Computed values

compound  symmetry  case  functional  remark  result
LaYAl6  R3m  -  r²SCAN  -  product of resistivity and electron mean free path along the least favourable axis 27.2 ×10⁻¹⁶ Ω m²
Sr8Sb5Br  I-4  -  r²SCAN+rVV10  -  mean Sr Bader volume 21.8 Å^3; mean Sb Bader volume 54.8 Å^3; mean Br Bader volume 42.2 Å^3
SrEu2PdO5  P4/mbm  -  r²SCAN  -  formation energy relative to the convex hull 50 meV per atom; E_coh per atom 5.25 eV atom⁻¹; theoretical density 7.59 g/cm3
Cu3Ag  P4/mmm  -  r²SCAN  -  V/N 12.9 Å³ per atom
Pb4La3BiO14  C2  -  r²SCAN  -  V/N 15.2 Å³ per atom
MgZn2Fe3O8  R-3m  -  r²SCAN+U  -  max. atomic-sphere spin moment ms 3.88 μB
Fe3InSn2  P6/mmm  -  LDA (VWN)  not the ground state  mean density of states in a window of roughly ±0.2 eV centred on EF 0.615 states/eV per atom; spin polarization near EF -41.10 %; largest local magnetic moment (spin contribution) 1.725 μB
Na2TlBiBr6  R3  -  r²SCAN+rVV10  -  electron eff. mass (ab plane) 1.8 m0; electron effective mass along the c axis 1.7 m0
Y2ScIrS6  P21/c  (112) surface  r²SCAN  -  γ_surf 0.87 J/m2
NbN(100)/1L h-BN contact  -  -  r²SCAN+rVV10  -  work per unit area to rigidly separate the interface 0.554 J/m2; interlayer spacing at the contact 3.054 Å; contact work function 3.120 eV; vacuum level (VL) shift due to the added sheet -0.707 eV
trichromium silicide(100)  Pm-3n  -  r²SCAN  -  γ_surf 2.37 J/m2
amorphous O-In (40 at.% In, balance O)  -  Ni_i center, ⟨…⟩ over sites  HSE06  this method missed its lab check; a learned potential made the glass  +3 → +2 charge transition level above the valence band top, atoms fixed in the relaxed structure of charge state +3 2.01 eV; E_CBM − ε_vert(+3→+2) 0.09 eV
CsCl-type caesium bromide  Pm-3m  -  PBE  -  V/N 42.3 Å³ per atom
Sr2SSe  P4/mmm  -  r²SCAN  -  isotropically averaged refractive index n(λ → ∞) 2.116; optical anisotropy Δn (ne − no) -0.003
LiSn2O3(OH)3  P1  -  r²SCAN+rVV10  -  theoretical density 4.77 g/cm3; E_coh per atom 4.36 eV atom⁻¹
Sc2Co3Ni  P63/mmc  -  r²SCAN  -  Sc 3d partial density of states at the Fermi level per eV per Sc atom 0.37; Co 3d partial density of states at the Fermi level per eV per Co atom 0.50; Ni 3d partial density of states at the Fermi level per eV per Ni atom 0.50
Sc4SnN2S  P-6m2  -  BEEF-vdW  -  mean density of states in a window of roughly ±0.4 eV centred on EF 0.359 states/eV per atom
orthorhombic gadolinium scandium oxide  -  neutral Va_O center, under oxygen-rich conditions, 8d position at fractional coordinates 0.2, 0.56, 0.69  r²SCAN  -  unrelaxed E_form 6.99 eV; change in total magnetic moment 0.0 μB
AgTeSe3  C2/m  -  r²SCAN + SOC  The undoped crystal's own electrons and holes change the coefficient by 10 μV/K or more up to 10²⁰ per cm³ at 300 K, up to 10²⁰ at 600 K and up to 10²¹ at 900 K, and the second set's often at heavier doping and lower temperature too. Those values, of which some even have their sign reversed, hang on the overlap, and on giving electrons and holes the same relaxation time. r2SCAN can close a real gap. HSE06 gives these bands a gap of 0.16 eV  intrinsic S at room temperature -17 μV/K; intrinsic S at 600 K -35 μV/K; intrinsic S at 900 K -39 μV/K
TiRhSi  P21/m  -  r²SCAN  -  bare Drude plasma energy 2.69 eV; minimum principal-axis bare plasma energy ħω_p,min 1.41 eV; lowest plasmon excitation energy 20.37 eV; solar absorptivity of the opaque material 43 %; visible light transmittance of a 10 nm film 18 %; spectral width of the indefinite-permittivity range 0.00 eV
Nb6FeAl  Pm-3  -  r²SCAN  -  formation energy from the elements -0.11 eV atom⁻¹
LaIr2SnP  P4/nmm  -  r²SCAN  -  stiffness matrix element C11 253 GPa; stiffness matrix element C12 98.8 GPa; stiffness matrix element C13 106 GPa; stiffness matrix element C33 232 GPa; stiffness matrix element C44 55.9 GPa; stiffness matrix element C66 63.9 GPa
Mg6IrAg3  P21/m  -  r²SCAN  -  product of resistivity and electron mean free path along the least favourable axis 18.6 ×10⁻¹⁶ Ω m²
PdO2  R-3m  -  r²SCAN+D3(BJ)  -  calculated energy band gap 1.35 eV